Simulation summary

RbCuThTe3 (Cmcm) by r²SCAN+rVV10 -> volume of the conventional unit cell (24 atoms) 817.0 Å³, volume per atom 34.04 Å³
trigonal Hg₃Zn₃SSe₅ (P3m1, #156) by Stillinger-Weber (force field) -> volume of the conventional unit cell (Z = 1) 298.0 Å³
orthorhombic PtSn₄ (Ccce, #68) by PET-MAD-S 1.6 (machine-learned potential) -> volume of the conventional unit cell (20 atoms) 480.8 Å³, volume per atom 24.04 Å³
orthorhombic CaAuIn (Pnma, #62) by PET-OMAD-S (machine-learned potential) -> volume of the conventional unit cell (12 atoms) 279.0 Å³
cubic Mo₅W₃ (Im-3m, #229) by DFT (PBE) -> volume of the conventional unit cell 254.1 Å³, number of formula units Z 2
orthorhombic Fe₂CoNi (Pmmm, #47) by EAM (force field) -> volume of the conventional unit cell 45.47 Å³, number of atoms in the cell 4
rhombohedral Mo₄Rh (R-3m, #166) by MACE-MPA-0 (machine-learned potential) -> volume of the conventional unit cell (hexagonal axes, 15 atoms) 230.1 Å³
beta-CoSn₃ by r2SCAN meta-GGA -> volume of the conventional unit cell 1347 Å³, number of atoms in the cell 64
monoclinic ordered PdBr₀.₄Cl₁.₆ (C2/m, #12) by r²SCAN+rVV10 -> volume of the conventional unit cell 706.5 Å³, number of atoms in the cell 30, volume per atom 23.55 Å³
hexagonal La₈IrIn₃ (P6₃mc, #186) by r2SCAN meta-GGA -> volume of the conventional unit cell 769.7 Å³, number of atoms in the cell 24
YSc4GaN6 (P2/m) by DFT (PBEsol) -> volume of the conventional unit cell (Z = 1) 138.0 Å³, volume per atom 11.50 Å³
triclinic Rb₂In₂(Te₄O₁₀)(TeO₃)₂ (P-1, #2) by r²SCAN0 -> volume of the conventional unit cell 458.1 Å³, number of formula units Z 1
cubic PdPt₃ (Pm-3m, #221) by WC -> volume of the conventional unit cell (4 atoms) 59.77 Å³
trigonal Ca₃Li₂Zn₂P₄ (P-3m1, #164) by HSE06 hybrid DFT -> volume of the conventional unit cell 211.4 Å³, number of atoms in the cell 11, volume per atom 19.22 Å³
Ta2MnPd9 (P4/mmm) by r2SCAN meta-GGA -> volume of the conventional unit cell (12 atoms) 181.7 Å³
trigonal PbGeTe₃ (P-31m, #162) by r²SCAN+rVV10 -> volume of the conventional unit cell (Z = 2) 326.6 Å³
rhombohedral Sc₂SeTe₂ (R3m, #160) by PBE+D3(BJ) -> volume of the conventional unit cell (hexagonal axes) 404.0 Å³, number of formula units Z 3
trigonal Na₂Cd₃SnO₆ (P3₁12, #151) by HSE06 hybrid DFT -> volume of the conventional unit cell 456.1 Å³, number of formula units Z 3
orthorhombic Co₃GeAs₂ (Pnma, #62) by r2SCAN meta-GGA -> volume of the conventional unit cell (Z = 4) 311.3 Å³
tetragonal NiAgCu₂ (I-4m2, #119) by HISS -> volume of the conventional unit cell 103.5 Å³, number of atoms in the cell 8
cubic barium stannate (Pm-3m, #221) by DFT (PBEsol) -> volume of the conventional unit cell (Z = 1) 70.11 Å³
Hf4CrC2N3 (I4mm) by SevenNet-l3i5 (machine-learned potential) (remark: not the ground state) -> volume of the conventional unit cell 233.5 Å³, number of formula units Z 2, volume per atom 11.68 Å³
CsCl-type YCu by DFT (PBE) -> volume of the conventional unit cell (Z = 1) 42.20 Å³
tetragonal K₂SeI₄ (I4/mmm, #139) by r2SCAN meta-GGA -> volume of the conventional unit cell (Z = 2) 611.2 Å³
orthorhombic ordered In₀.₅Al₀.₅As₀.₅P₀.₅ (Pmm2, #25) by PET-OMat-S (machine-learned potential) -> volume of the conventional unit cell (4 atoms) 99.30 Å³
monoclinic PdRuMoO₆ (C2/c, #15) by r2SCAN meta-GGA -> volume of the conventional unit cell 935.3 Å³, number of atoms in the cell 72
hexagonal ReO₃ (rhenium trioxide) (P6/mmm, #191) by DFT (PBEsol) -> volume of the conventional unit cell 40.92 Å³, number of atoms in the cell 4, volume per atom 10.23 Å³
hexagonal MoH₂ (molybdenum dihydride) (P6₃mc, #186) by r²SCAN+rVV10 -> volume of the conventional unit cell (6 atoms) 41.22 Å³
rhombohedral TiTaNb₂C₂N₂ (R-3m, #166) by r2SCAN meta-GGA -> volume of the conventional unit cell (hexagonal axes) 260.9 Å³, number of formula units Z 3, volume per atom 10.87 Å³
orthorhombic Cu₃Ag (Pmm2, #25) by EAM (force field) -> volume of the conventional unit cell (4 atoms) 54.32 Å³, volume per atom 13.58 Å³
Y3Sc4N7 (Cm) by r2SCAN meta-GGA -> volume of the conventional unit cell 360.3 Å³, number of formula units Z 2
monoclinic Cs₈AgAu₃Bi₄ (C2/m, #12) by PET-OMAD-S (machine-learned potential) -> volume of the conventional unit cell (32 atoms) 1337 Å³